| Formula | Symmetry | Functional | Result |
|---|---|---|---|
| CuInSSe | P3m1 | PET-OMAD-S (machine-learned potential) | unit-cell volume (4 atoms) 90.26 Å³; volume per atom 22.57 Å³ |
| CoCsO₂ | I4̄2d | DFT-HSE06 | unit cell volume 288.5 Å³; number of formula units Z 4 |
| Fe2InS2 | I4/mmm | DFT-PBEsol | volume of the unit cell (Z = 2) 164.3 Å³; volume per atom 16.43 Å³ |
| tetragonal BaTiO3 | P4mm | DFT-HSE06 | cell volume 64.33 Å³; number of formula units Z 1 |
| V3TeBr7 | P1 | r2SCAN+U+rVV10 | unit cell volume 300.9 Å³; number of formula units Z 1; volume per atom 27.35 Å³ |
| DyMoB4 | Pbam | r2SCAN+rVV10 | unit cell volume (Z = 4) 251.8 Å³ |
| bct Sn | I4/mmm | PET-OMat-S (machine-learned potential) | unit-cell volume 55.55 Å³; number of atoms in the cell 2 |
| Li₄NbNi₃O₈ | R3̄m | PBE+U | unit-cell volume (hexagonal axes) 449.8 Å³; number of atoms in the cell 48 |
| BiCuRb₅Sb | R3m | DFT-PBEsol | unit cell volume (hexagonal axes, Z = 3) 954.1 Å³ |
| BInN₂ | P3m1 | MS2 | volume of the conventional unit cell (Z = 1) 41.34 Å³ |
| Cu₂MoSe₄ | I4̄2m | DFT-r2SCAN | cell volume V (14 atoms) 342.6 Å³ |
| As₂Ni₄P₂PdRh₃ | Fmm2 | SevenNet-l3i5 (machine-learned potential) | unit cell volume (48 atoms) 621.4 Å³; volume per atom 12.95 Å³ |
| O₈SiSnZr₂ | Amm2 | DFT-PBEsol | volume of the conventional unit cell 259.7 Å³; number of formula units Z 2 |
| Zn6SeTe5 | Pmm2 | r2SCAN+rVV10 | conventional cell volume (Z = 1) 325.3 Å³; volume per atom 27.11 Å³ |
| RuNb3O8 | Immm | DFT-PBEsol | volume of the conventional unit cell (Z = 2) 271.9 Å³; volume per atom 11.33 Å³ |
| CaRh6Si3As | P-6m2 | DFT-r2SCAN | conventional cell volume (Z = 1) 161.7 Å³ |